According to PBEsol, Sr2TiSnO6 (strontium titanium tin oxide) (Fm-3m, no. 225) has a cell volume (40 atoms) of 503.2 Å³. At the PBEsol level, NbRh2Co intermetallic (P4/mmm, no. 123) shows a cell volume of 53.58 Å³, a number of formula units Z of 1 and a volume per atom of 13.40 Å³. At the PBEsol level, Mo4V2C3 (molybdenum vanadium carbide) (P31m, no. 157) shows a cell volume (9 atoms) of 105.5 Å³ and a volume per atom of 11.72 Å³. According to r2SCAN, Ba3Co2O6 (barium cobalt oxide) (I4/mmm, no. 139) has a cell volume (Z = 2) of 330.2 Å³. According to optB88-vdW, CaMg2I3Br3 (P31m, no. 157) has a cell volume (9 atoms) of 292.9 Å³. According to HSE06+D3, Sr2Pb2TeBr6 (Imm2) has a cell volume (22 atoms) of 666.4 Å³. At the OFR2 level, V2B (vanadium boride) (I4/mcm, no. 140) shows a cell volume (12 atoms) of 124.1 Å³ and a volume per atom of 10.34 Å³. At the r2SCAN+U level, calcite-type FeBO3 shows a cell volume (hexagonal axes, 30 atoms) of 270.3 Å³.